Calculated properties

Q: What does HSE06, on the structure from r²SCAN+U, of the electrons alone, at long wavelengths give for double perovskite Ca2NiWO6?
A: The birefringence is 0.022 and the index of refraction (n) is 2.097.

Q: What does HSE06, of the electrons alone, at long wavelengths give for SrLaZrTaO4N2 [#7]?
A: The birefringence is 0.110 and the index of refraction (n) is 2.361.

Q: What does HSE06, on the structure from r²SCAN+U, of the electrons alone, at long wavelengths give for Bi2CuFeO6 [R3]?
A: The birefringence is 0.122 and the index of refraction (n) is 3.046.

Q: What does r²SCAN, of the electrons alone, at long wavelengths give for La2MgO4 [Pbam]?
A: The birefringence is 0.084 and the index of refraction (n) is 2.078.

Task: estimate the r²SCAN, of the electrons alone, at long wavelengths result for Ra3(AsO4)2 [#147].
Answer: birefringence 0.012 and index of refraction (n) 1.639

Q: What does HSE06, of the electrons alone, at long wavelengths give for ZrSnN2 [#166]?
A: The birefringence is 0.009 and the index of refraction (n) is 3.731.